{"formula": "Bi₂Hg₃P₄", "sg": "P31m", "xc": "r2SCAN+rVV10", "cell volume [Å³]": 232.9, "number of atoms in the cell": 9}
{"formula": "AuCsO₂", "sg": "P6₃/mmc", "xc": "PBEsol", "cell volume (Z = 2) [Å³]": 132.4, "volume per atom [Å³]": 16.55}
{"formula": "In₃Fe₂La₁₂", "sg": "I4/mmm", "xc": "r2SCAN", "cell volume [Å³]": 1098, "number of atoms in the cell": 34}
{"formula": "Cu₂SiO₆Se", "sg": "P1̄", "xc": "r2SCAN+rVV10", "cell volume [Å³]": 524.4, "number of formula units Z": 4}
{"formula": "Y₂B₄O₁₂C₂", "sg": "P1̄", "xc": "r2SCAN", "cell volume [Å³]": 242.8, "number of atoms in the cell": 20}
{"formula": "GeSiO₄", "sg": "P2₁", "xc": "MACE-MPA-0 (machine-learned potential)", "cell volume [Å³]": 190.4, "number of formula units Z": 2}
{"formula": "AlScYN₃", "sg": "Imm2", "xc": "PBEsol", "cell volume [Å³]": 137.2, "number of formula units Z": 2}
{"formula": "Ga₂CaP₂", "sg": "P6₃/mmc", "xc": "r2SCAN", "cell volume (10 atoms) [Å³]": 209.5, "volume per atom [Å³]": 20.95}
{"formula": "2H-AlP", "xc": "GFN1-xTB (tight binding)", "cell volume [Å³]": 86.02, "number of formula units Z": 2, "volume per atom [Å³]": 21.50}
{"formula": "Mo7MnGe8Si8", "sg": "I4mm", "xc": "r2SCAN", "cell volume (48 atoms) [Å³]": 674.9}
{"formula": "Mo₃Nb₆Zr₂Hf", "sg": "Cmmm", "xc": "PBEsol", "cell volume [Å³]": 429.2, "number of atoms in the cell": 24}
{"formula": "ScFe₂CrN", "sg": "P4/mmm", "xc": "GAM", "cell volume [Å³]": 63.08, "number of formula units Z": 1}
{"formula": "Ti₃GeO₈", "sg": "Immm", "xc": "HSEsol", "cell volume [Å³]": 236.4, "number of atoms in the cell": 24}
{"formula": "CuAu-ordered AlGaN₂", "xc": "SevenNet-l3i5+D3(BJ) (machine-learned potential)", "cell volume [Å³]": 43.72, "number of atoms in the cell": 4}
{"formula": "CuTlSe₂", "sg": "I4̄2d", "xc": "PBEsol", "cell volume (16 atoms) [Å³]": 402.6, "volume per atom [Å³]": 25.16}
{"formula": "rock-salt GeS", "xc": "r2SCAN", "cell volume [Å³]": 156.4, "number of formula units Z": 4}
{"formula": "Al₃Fe₁₄Gd₂", "sg": "R3̄m", "xc": "PBE+U", "cell volume (hexagonal axes) [Å³]": 790.6, "number of formula units Z": 3}
{"formula": "GaRhLi₂", "sg": "F4̄3m", "xc": "PET-OMAD-S (machine-learned potential)", "cell volume [Å³]": 206.5, "number of formula units Z": 4, "volume per atom [Å³]": 12.90}
{"formula": "Sr4H5F3", "sg": "P-43m", "xc": "PBEsol", "cell volume (12 atoms) [Å³]": 192.9}
{"formula": "NiMoP₂", "sg": "P6₃/mmc", "xc": "r2SCAN", "cell volume [Å³]": 107.0, "number of atoms in the cell": 8, "volume per atom [Å³]": 13.37}
{"formula": "BeAg₂Cs₂As₂", "sg": "C2/m", "xc": "r2SCAN", "cell volume (Z = 2) [Å³]": 508.5}
{"formula": "As", "sg": "Cmce", "xc": "r2SCAN+rVV10", "cell volume (8 atoms) [Å³]": 188.3}
{"formula": "Ga4InAsP4", "sg": "C2", "xc": "r2SCAN", "cell volume [Å³]": 434.9, "number of formula units Z": 2}
{"formula": "SnPb₃O₆", "sg": "R3̄", "xc": "LDA", "cell volume (hexagonal axes, 30 atoms) [Å³]": 414.1, "volume per atom [Å³]": 13.80}